r2SCAN+rVV10 predicts that AlMoCl₆ (space group #2) has a total magnetic moment of 0.00 μB/formula unit.
r2SCAN gives Hf5ZnSb3 (space group P63/mcm) a total magnetic moment of 0.00 μB/formula unit.
r2SCAN gives Ti₂GaO (space group #194) (remark: the magnetic order is undecided) a total magnetic moment of 0.00 μB/formula unit.
WC gives RuCo (space group #65) (remark: another spin order may be lower) a total magnetic moment of 2.3 μB/formula unit.
r2SCAN gives perovskite ScCrO₃ (remark: other calculations of this phase find no net moment) a total magnetic moment of 3.0 μB/formula unit.
r2SCAN gives TmZr3 (space group Pm-3m) (remark: 4f moments left out) a total magnetic moment of 0.00 μB/formula unit.
r2SCAN predicts that Y₃Si (space group #63) has a total magnetic moment of 0.00 μB/formula unit.
r2SCAN predicts that CsAsSe2 (space group C2/c) has a total magnetic moment of 0.00 μB/formula unit.
r2SCAN+U predicts that K₂SrPuBr₆ (space group #14) has a total magnetic moment of 6.0 μB/formula unit.
r2SCAN gives SrAg₂Sb₂ (space group #139) a total magnetic moment of 0.00 μB/formula unit.
r2SCAN gives In6Sn5 (space group I4/mmm) a total magnetic moment of 0.00 μB/formula unit.
r2SCAN gives Yb₂MgSi₂ (space group #127) a total magnetic moment of 0.00 μB/formula unit.
r2SCAN gives Ca₃Cu₇Al₂ (space group #166) a total magnetic moment of 0.00 μB/formula unit.
r2SCAN+rVV10 gives CsZr12Si12Te7Se5I (space group Amm2) a total magnetic moment of 0.00 μB/formula unit.
PBEsol gives BaEu₄Mg (space group #123) (remark: another spin order may be lower) a total magnetic moment of 30.37 μB/formula unit.
r2SCAN+U predicts that Na2AgNiF6 (space group P21/c) has a total magnetic moment of 1.0 μB/formula unit.